Simulation summary

| crystal | space group | system | functional | remark | result |
|---|---|---|---|---|---|
| AuCuZn4 | C2/m | - | GGA-PBEsol | - | DOS within ~0.2 eV of EF 0.234 states/eV per atom; G_Hill 31.56 GPa; Hill-averaged Young's modulus 87.35 GPa; free-carrier plasma energy averaged over all directions 8.428 eV; direction-averaged ρλ 9.112 10⁻¹⁶ Ω m²; polycrystalline Poisson's ratio ν (Hill average) 0.384 |
| (11-20) Sc4C2SbTe surface | P-6m2 | film 3.4 angstroms in thickness | GGA-PBEsol | doubtful | DOS within ~0.2 eV of EF 0.091 states/eV per atom |